DyNpPo$_{4}$ (space group Imm2) by r2SCAN+rVV10 -> sizes of spin moments without 4f moments (with spin-orbit coupling, Np) 3.55 μB, net spin moment without 4f moments (with spin-orbit coupling) 3.57 μB per formula unit